Calculated properties

Crystal; Space group; Functional; Relative increase in electrical resistivity with temperature at room temperature [% per K]; 77 K resistivity [uOhm cm]; ρ_wire (8 nm, 300 K, best of three axes) [uOhm cm]; Current-weighted electron mean free path at room temperature [nm]; Drude lifetime τD at room temperature [fs]; Electronic part of the thermal conductivity at room temperature derived from the electrical resistivity via the W–F law [W/m-K]
Pd8In2Se; P4/mmm; r2SCAN meta-GGA; 0.35; 4.6; 59; 15; 23; 30
La3Ru; Pnma; r2SCAN meta-GGA; 0.34; 90; 390; 0.95; 3.9; 1.9